DFT-r2SCAN predicts that Ac2MgMnS6 (P21/c) has a magnesium electric field gradient (Vzz) of 0.38 ×10²¹ V/m², a (Vxx − Vyy)/Vzz at the Mg site of 0.40, a Mg quadrupolar coupling magnitude of 1.84 MHz, a maximum magnesium nuclear quadrupole resonance (NQR) frequency of 0.537 MHz, a manganese electric field gradient (Vzz) of 1.60 ×10²¹ V/m² and a (Vxx − Vyy)/Vzz at the Mn site of 0.18.